Formula	Symmetry	Functional	Result
RbI	R3m	PET-MAD-S 1.6 (machine-learned potential)	unit cell volume (hexagonal axes) 608.0 Å³; number of atoms in the cell 12; volume per atom 50.66 Å³
Al6Ge5	R-3c	r2SCAN	unit cell volume (hexagonal axes, 66 atoms) 1326 Å³
BaSr2ZnTe4	P2/m	MS-PBEl	unit cell volume 303.7 Å³; number of formula units Z 1
BaPtGa6	P4/mmm	r2SCAN	unit cell volume (Z = 1) 161.5 Å³
Li2TmScSe4	P2/m	r2SCAN	unit cell volume (Z = 1) 172.3 Å³
Ag2ZnSiS2TeSe	Cm	PBEsol	unit cell volume (16 atoms) 367.3 Å³
rock-salt ScS	-	SevenNet-l3i5 (machine-learned potential)	unit cell volume (8 atoms) 142.5 Å³
Ni3Co3Sn2	Pmm2	PBEsol	unit cell volume (Z = 1) 99.34 Å³
GdScO3	P21/m	rigid-ion Morse (force field)	unit cell volume (Z = 2) 142.9 Å³; volume per atom 14.29 Å³
MgZn2O3	Immm	r2SCAN	unit cell volume 115.3 Å³; number of formula units Z 2
CuPt-ordered In0.5Al0.5P	R3m	PET-OMat-S+D3(BJ) (machine-learned potential)	unit cell volume (hexagonal axes, 12 atoms) 273.1 Å³
YOBr	P4/nmm	PET-MAD-S 1.6 (machine-learned potential)	unit cell volume 123.7 Å³; number of atoms in the cell 6
HfGeSi4N8	Pm	GFN1-xTB (tight binding)	unit cell volume (Z = 1) 172.3 Å³
CuGaSiSe4	I-4	r²SCAN+rVV10	unit cell volume 313.0 Å³; number of atoms in the cell 14; volume per atom 22.36 Å³
MoReS4	Cm	PBE+D3(BJ)	unit cell volume 204.6 Å³; number of formula units Z 2; volume per atom 17.05 Å³
MgCoSn3	C2/m	r2SCAN	unit cell volume (Z = 4) 434.6 Å³; volume per atom 21.73 Å³
Sc4AlN5	I4/mmm	PBE	unit cell volume 220.6 Å³; number of formula units Z 2
double perovskite La2NiMnO6	P21/c	r2SCAN	unit cell volume 231.6 Å³; number of formula units Z 2; volume per atom 11.58 Å³
CoAg	P-6m2	EAM (force field)	unit cell volume 28.56 Å³; number of formula units Z 1
2H-WSSe	P63mc	r²SCAN+D3(BJ)	unit cell volume (Z = 2) 115.0 Å³
NiPtAs2	P-3m1	SevenNet-0 (machine-learned potential)	unit cell volume 65.05 Å³; number of atoms in the cell 4; volume per atom 16.26 Å³
AuGaNI	R3m	vdW-DF	unit cell volume (hexagonal axes) 286.7 Å³; number of formula units Z 3; volume per atom 23.89 Å³
Ru2In3Pb	Pmmm	r²SCAN+SOC	unit cell volume 129.5 Å³; number of formula units Z 1
NbSiO4	Cmmm	r²SCAN+D3(BJ)-ATM	unit cell volume (Z = 2) 115.3 Å³